2H-SiC (space group P6_3mc), under biaxial strain of +4.5% in the (10-10) plane / DFT-PBEsol / length of lattice vector c 5.274 Å / mass density 2.988 g/cm^3 / nearest-neighbor distance averaged over all atoms 1.898 Å / shortest Si nearest-neighbour distance 1.898 Å / largest Si–ligand distance in the first coordination shell 1.973 Å / strain component in the direction normal to (10-10) -1.297 % [observed: unstrained SiC (2H (wurtzite), P63mc): a = 3.08, c = 5.05 Å; unstrained SiC (2H wurtzite, P63mc): density 3.2 g/cm³ (single crystal, X-ray density, X-ray diffraction)]
IrO2 (space group P42/mnm), -2.25% biaxial strain in the (100) plane / DFT-PBEsol / length of lattice vector c 3.083 Å / mass density 11.96 g/cm^3 / nearest-neighbor distance averaged over all atoms 1.950 Å / shortest Ir nearest-neighbour distance 1.950 Å / largest Ir–ligand distance in the first coordination shell 1.973 Å / strain component in the direction normal to (100) 3.345 % [observed: unstrained IrO2 (rutile, P42/mnm): a = 4.499, c = 3.155 Å; unstrained IrO2 (tetragonal, P42/mnm): density 11.66 g/cm³]
tetragonal TiPbO3 (space group P4mm), under an applied pressure of 12 GPa / DFT-PBEsol (remark: doubtful) / length of lattice vector c 3.884 Å / volume change -8.966 % [observed: TiPbO3 (tetragonal, P4mm) at ambient pressure: a = 3.904, c = 4.151 Å]
WS2 (space group P63/mmc), +2% uniaxial strain along [11-20] / PBE+D3(BJ) / length of lattice vector c 12.11 Å / mass density 7.772 g/cm^3 / nearest-neighbor distance averaged over all atoms 2.402 Å / shortest W nearest-neighbour distance 2.402 Å / largest W–ligand distance in the first coordination shell 2.418 Å / average transverse strain -0.342 % [observed: unstrained WS2 (P63/mmc): density 7.6 g/cm³; unstrained WS2 (tungstenite, P63/mmc): a = 3.154, c = 12.362 Å]
Al2GaBN4 (space group I-42m), under biaxial strain of +0.8% in the (100) plane / DFT-PBEsol / length of lattice vector c 8.386 Å / mass density 4.190 g/cm^3 / nearest-neighbor distance averaged over all atoms 1.726 Å / shortest Ga nearest-neighbour distance 1.975 Å / largest Ga–ligand distance in the first coordination shell 1.975 Å / strain component in the direction normal to (100) -0.772 %
BeZn2S3 (space group P3m1), +2% biaxial strain in the (10-10) plane / DFT-PBEsol / length of lattice vector c 9.209 Å / mass density 3.632 g/cm^3 / nearest-neighbor distance averaged over all atoms 2.218 Å / shortest Zn nearest-neighbour distance 2.298 Å / largest Zn–ligand distance in the first coordination shell 2.343 Å / strain component in the direction normal to (10-10) -1.527 %
AlB2N3 (space group I-4m2), under biaxial strain of +1% in the (100) plane / DFT-PBEsol / length of lattice vector c 12.04 Å / mass density 3.388 g/cm^3 / nearest-neighbor distance averaged over all atoms 1.652 Å / shortest B nearest-neighbour distance 1.609 Å / largest B–ligand distance in the first coordination shell 1.633 Å / strain component in the direction normal to (100) -0.300 %
ZnSiN2 (space group R-3m), +3% uniaxial strain along [1-100] / DFT-PBEsol / length of lattice vector c 14.82 Å / mass density 5.805 g/cm^3 / nearest-neighbor distance averaged over all atoms 1.976 Å / shortest Si nearest-neighbour distance 1.908 Å / largest Si–ligand distance in the first coordination shell 1.971 Å / average transverse strain -0.562 %
hcp Mg (space group P6_3/mmc), under biaxial strain of +3% in the (10-10) plane / DFT-PBEsol / length of lattice vector c 5.293 Å / mass density 1.738 g/cm^3 / nearest-neighbor distance averaged over all atoms 3.139 Å / shortest Mg nearest-neighbour distance 3.139 Å / largest Mg–ligand distance in the first coordination shell 3.277 Å / strain component in the direction normal to (10-10) -2.823 % [observed: unstrained Mg (P63/mmc): density 1.74 g/cm³ (cast); unstrained Mg (hcp, P63/mmc): a = 3.21, c = 5.21 Å (298 K)]